First-principles data

HISS run on orthorhombic InGa₃PAs₃ in Pmm2 finished: computed band gap = 1.80 eV
r2SCAN+D3(BJ)-ATM run on CaMgO2 in Pmmn, +1.6% biaxial strain in the (001) plane finished: computed band gap = 4.99 eV